Simulation summary

C22H26N4O4 (space group P-1, #2) by r2SCAN+rVV10 => formation energy -0.21 eV/atom
CrTiVSe4 (space group Cm, #8) by r²SCAN => formation energy -1.08 eV/atom
HfNI (space group R-3m, #166) by r2SCAN+rVV10 => formation energy -1.64 eV/atom
RbPbCu2F8 (space group I-4, #82) by r²SCAN => formation energy -2.14 eV/atom
KHf2PbO6 (space group C2/c, #15) by r²SCAN => formation energy -2.74 eV/atom
LaY4 (space group I4/m, #87) by r²SCAN => formation energy 0.05 eV/atom
Hf3V3N (space group Fd-3m, #227) by r²SCAN => formation energy -0.60 eV/atom
La5ScIn2N2 (space group I4/mmm, #139) by PET-OMat-S (machine-learned potential) => formation energy -0.91 eV/atom
T′-La2PdO4 (space group I4/mmm, #139) by r²SCAN => formation energy -2.79 eV/atom
La8Rh3Ir (space group Cm, #8) by r²SCAN => formation energy -0.58 eV/atom
Cr2O3 (space group R-3c, #167) by LAK => formation energy -2.53 eV/atom; vs expt.: formation enthalpy = -1139.7 kJ/mol (298 K)
Ca2Pd4AuAs3 (space group P-4m2, #115) by r²SCAN => formation energy -0.70 eV/atom
Ba2Y2O5 (space group P4/mmm) by r²SCAN => formation energy -3.30 eV/atom
AgSnBi (space group F-43m, #216) by HSE06 => formation energy 0.09 eV/atom
Hf4NbZn5 (space group P4/mmm) by r²SCAN => formation energy -0.17 eV/atom
La3Mg4Sb5O21 (space group P1, #1) by r2SCAN+U => formation energy -2.56 eV/atom
Co7Pt6 (space group R-3m) by r²SCAN => formation energy -0.10 eV/atom
Ba2P (space group Pnnm, #58) by WC => formation energy -0.84 eV/atom
Li3Lu3SeS5 (space group Cm, #8) by HSE06 => formation energy -2.00 eV/atom
Zr4Au (space group I4/mmm, #139) by HSE06 => formation energy -0.22 eV/atom
YPtZn2Al (space group Imm2, #44) by r²SCAN => formation energy -0.73 eV/atom
Pt2Ni (space group P-3m1) by PET-OMat-S (machine-learned potential) => formation energy -0.06 eV/atom
La3Pd4In7 (space group C2/m, #12) by r²SCAN => formation energy -0.76 eV/atom
NaPb2BiBr8 (space group P2/m, #10) by r2SCAN+rVV10 => formation energy -1.06 eV/atom
LiAg2NbS4 (space group P-42m, #111) by HSE06 => formation energy -0.83 eV/atom
YSc3Ga2N6 (space group P2/m, #10) by r²SCAN => formation energy -1.36 eV/atom
BaCO3 (space group R3m, #160) by r²SCAN => formation energy -2.43 eV/atom; vs expt.: BaCO3 (witherite, Pnma): formation enthalpy = -1216.3 kJ/mol, or -2.5212 eV/atom (298 K)
orthorhombic LuFeO3 (space group Pnma, #62) by r2SCAN+rVV10 => formation energy -2.84 eV/atom
Lu3Si2N3O4 (space group I-4m2, #119) by PBEsol => formation energy -2.30 eV/atom
Cu2Mn(AsO4)2 (space group P-1) by r2SCAN+U => formation energy -1.37 eV/atom
Co3Pt12Cu (space group P4/mmm, #123) by r²SCAN => formation energy -0.14 eV/atom
Bi2Cu2Se5 (space group R-3m, #166) by r2SCAN+rVV10 => formation energy -0.30 eV/atom